Simulation summary

[r²SCAN] YHfNbO6 (P-1): unit-cell volume = 218.9 Å³, number of atoms in the cell = 18
[r²SCAN] BaZrWN4 (P-1): cell volume V = 230.4 Å³, number of atoms in the cell = 14
[GGA-PBE] rhombohedral BiFeO3 (R3c): unit-cell volume (hexagonal axes, Z = 6) = 383.2 Å³
[PET-OMAD-S (machine-learned potential)] YTe (F-43m): volume of the unit cell (8 atoms) = 310.0 Å³, volume per atom = 38.74 Å³
[AM05] Ca2Pt3Au (R-3m): volume of the conventional unit cell (hexagonal axes, 18 atoms) = 338.3 Å³
[PET-OMat-S (machine-learned potential)] TiNb2Pt (P42/mmc): unit cell volume (8 atoms) = 136.9 Å³
[MS2] BaGa4Se7 (Pc): volume of the unit cell = 642.0 Å³, number of atoms in the cell = 24
[GGA-PBEsol] perovskite CaPdH3: cell volume V (Z = 1) = 49.69 Å³, volume per atom = 9.938 Å³
[r²SCAN] Y2PdGe (P21/m): conventional cell volume = 184.0 Å³, number of formula units Z = 2, volume per atom = 23.00 Å³
[MACE-MPA-0 (machine-learned potential)] NbWMo (Fmm2): unit cell volume (12 atoms) = 199.3 Å³
[GGA-PBE] CeIr2GaSi (P4/nmm): cell volume (10 atoms) = 178.0 Å³
[PET-OMat-S+D3(BJ) (machine-learned potential)] Ti3Fe5RuGe3 (Imm2): unit cell volume = 289.1 Å³, number of formula units Z = 2
[MACE-MPA-0 (machine-learned potential)] WPt3 (Pmmn): unit cell volume = 123.3 Å³, number of atoms in the cell = 8, volume per atom = 15.41 Å³
[r²SCAN] TaWAl6 (Cmmm): unit cell volume (16 atoms) = 243.6 Å³
[HSE06] La8(CN2)3N6 (P-31m): unit cell volume = 421.4 Å³, number of formula units Z = 1
[SCAN] Nb3Ir (Pm-3n): conventional cell volume = 135.0 Å³, number of atoms in the cell = 8
[MACE-MPA-0+D3(BJ) (machine-learned potential)] Ba3ZrSn2O9 (Cmmm): unit-cell volume (Z = 2) = 439.4 Å³, volume per atom = 14.65 Å³
[MACE-MPA-0 (machine-learned potential)] Ba2ZnAl (Imm2): volume of the conventional unit cell (Z = 2) = 263.4 Å³, volume per atom = 32.93 Å³
[r²SCAN+rVV10] LiBaMgGaSiN4 (P42): unit-cell volume = 448.2 Å³, number of atoms in the cell = 36
[r²SCAN] Sr3Zr2O7 (I4/mmm): cell volume V (24 atoms) = 360.0 Å³
[r²SCAN] ThZr2F12 (C2/m): conventional cell volume (Z = 4) = 824.4 Å³
[GGA-PBEsol] A15 Ti3Pd: cell volume V (8 atoms) = 124.7 Å³, volume per atom = 15.58 Å³
[B3LYP] monoclinic WO3 (P21/c): volume of the conventional unit cell = 454.0 Å³, number of atoms in the cell = 32, volume per atom = 14.19 Å³
[N12] vacancy-ordered double perovskite Cs2SnBr6: unit-cell volume (Z = 4) = 1379 Å³